Simulation summary

* Ti2GeN (space group P63/mmc): r2SCAN+DMFT at 600 K magnetic ions' share of the states at the poorer edge of the gap by DMFT, taken as 0 if there is no gap or a wide band sets it 0.00 %
* Ca3Fe2Pd2As4 (space group C2/m), double counting: fixed, bands: r2scan, kelvin: 600: r2SCAN+DMFT at 600 K with a fixed double counting magnetic ions' share of the states at the poorer edge of the gap by DMFT, taken as 0 if there is no gap or a wide band sets it 0.00 %